At the r²SCAN+rVV10 level, trigonal hafnium tantalum niobium carbide HfTaNbC3 in P3m1, trigonal shows a near-Fermi-level density of states (DOS, window half-width ≈ 0.4 eV) of 0.387 states/eV per atom. According to HISS, neutral antisite zinc on the gallium sublattice (site 1 of 5) in tetragonal intermetallic Ca2ZnGa7 in P-4m2, tetragonal (30-atom cell) has a near-Fermi-level density of states (DOS, window half-width ≈ 0.4 eV) of 0.194 states/eV per atom. According to r²SCAN+SOC, P substituting for C (next to 3 Hf and 3 Ti) in HfWTi2C4 in R-3m (1 in 16) (remark: doubtful: the cells may differ in a second way, such as a distortion that only some of them made, so their differences needn't come from the stated change) has a near-Fermi-level density of states (DOS, window half-width ≈ 0.4 eV) of 0.212 states/eV per atom. According to GFN1-xTB (tight binding), rhombohedral NbS2 (niobium disulfide) in R-3m, rhombohedral has a near-Fermi-level density of states (DOS, window half-width ≈ 0.4 eV) of 1.001 states/eV per atom. At the DFT-LDA level, trigonal zirconium vanadium nitride Zr5VN6 in P-3m1, trigonal (remark: not the ground state; doubtful) shows a near-Fermi-level density of states (DOS, window half-width ≈ 0.4 eV) of 0.475 states/eV per atom. At the r2SCAN meta-GGA level, a germanium-on-aluminum substitution (next to 12 Al) in tetragonal intermetallic CuAl4 in I4/mmm, tetragonal (1 in 20) shows a near-Fermi-level density of states (DOS, window half-width ≈ 0.4 eV) of 0.310 states/eV per atom. At the r²SCAN+SOC level, orthorhombic intermetallic Ta5CoRu5Pt in Imm2, orthorhombic (+6.75% shear strain between [010] and [001]) shows a near-Fermi-level density of states (DOS, window half-width ≈ 0.4 eV) of 0.680 states/eV per atom. According to HISS, a neutral vacancy on the gallium sublattice in tetragonal intermetallic BaPt2Ga2 in I4/mmm, tetragonal (25-atom cell) has a near-Fermi-level density of states (DOS, window half-width ≈ 0.4 eV) of 0.407 states/eV per atom. According to vdW-DF3-opt1, monoclinic intermetallic Sc3HfZr2Ni6 in C2/m, monoclinic (-1% biaxial strain in the (001) plane) has a near-Fermi-level density of states (DOS, window half-width ≈ 0.4 eV) of 0.885 states/eV per atom. At the HSE06 hybrid DFT level, Br substituting for S (3-fold site) in Ta4AlS8 in F-43m (12.5% Br) shows a near-Fermi-level density of states (DOS, window half-width ≈ 0.4 eV) of 0.023 states/eV per atom. According to DFT-LDA, trigonal CdAs2 (cadmium diarsenide) in P-3m1, trigonal has a near-Fermi-level density of states (DOS, window half-width ≈ 0.4 eV) of 0.373 states/eV per atom. At the HSE03 level, trigonal titanium vanadium aluminum carbide Ti2VAlC2 in P3m1, trigonal shows a near-Fermi-level density of states (DOS, window half-width ≈ 0.4 eV) of 0.299 states/eV per atom. According to DFT (PBEsol), a molybdenum-on-zirconium substitution in trigonal hafnium zirconium iridium antimonide Hf3Zr3IrSb2 in P31m, trigonal (1 in 9) has a near-Fermi-level density of states (DOS, window half-width ≈ 0.4 eV) of 0.702 states/eV per atom. At the r²SCAN+D3(BJ) level, ZrTi3Te8 in R-3m (remark: doubtful) shows a near-Fermi-level density of states (DOS, window half-width ≈ 0.4 eV) of 0.388 states/eV per atom. According to DFT (PBEsol), VCoSi in Pnma (+1% biaxial strain in the (010) plane) has a near-Fermi-level density of states (DOS, window half-width ≈ 0.4 eV) of 0.746 states/eV per atom, a ΔE vs. the undeformed cell of 2.150 meV per atom and a mean in-plane stress σ∥ (positive = tensile) of 2.989 GPa. At the r²SCAN+SOC level, a gallium-on-indium substitution in rhombohedral scandium indium selenide Sc2InSe in R-3m, rhombohedral (1 in 7) shows a near-Fermi-level density of states (DOS, window half-width ≈ 0.4 eV) of 0.461 states/eV per atom.